Computed values

PBEsol run on hexagonal close-packed Y finished: volume of the unit cell = 62.76 Å³, number of atoms in the cell = 2
PBEsol run on Zn2BTaAs4 (I-4, #82) finished: volume of the unit cell (Z = 2) = 325.0 Å³
MACE-MPA-0 (machine-learned potential) run on Y4Te3Se4 (C2/m, #12) finished: volume of the unit cell = 668.2 Å³, number of atoms in the cell = 22, volume per atom = 30.37 Å³
PET-OMAD-S+D3(BJ) (machine-learned potential) run on WMoSe3Te (P3m1, #156) finished: volume of the unit cell = 118.5 Å³, number of formula units Z = 1, volume per atom = 19.75 Å³
r2SCAN run on W17Re12 (I-43m, #217) finished: volume of the unit cell (Z = 2) = 910.0 Å³, volume per atom = 15.69 Å³
PBE run on AlB2-type YB2 finished: volume of the unit cell (Z = 1) = 36.15 Å³, volume per atom = 12.05 Å³
r2SCAN+SOC run on In8N7Sb (P-4m2, #115) finished: volume of the unit cell = 278.3 Å³, number of atoms in the cell = 16, volume per atom = 17.39 Å³
PET-OMat-S (machine-learned potential) run on GaSbSeTe2 (Imm2, #44) finished: volume of the unit cell = 562.1 Å³, number of atoms in the cell = 20
PET-MAD-S 1.6 (machine-learned potential) run on CsCl-type TaMo finished: volume of the unit cell (2 atoms) = 33.58 Å³, volume per atom = 16.79 Å³
r2SCAN+rVV10 run on chalcopyrite LiAlTe2 finished: volume of the unit cell = 476.2 Å³, number of atoms in the cell = 16
PET-OMAD-S (machine-learned potential) run on spinel TiS2 finished: volume of the unit cell = 885.8 Å³, number of atoms in the cell = 48, volume per atom = 18.45 Å³
PET-OMat-S (machine-learned potential) run on La2GaN3 (C2/c, #15) finished: volume of the unit cell (48 atoms) = 757.5 Å³, volume per atom = 15.78 Å³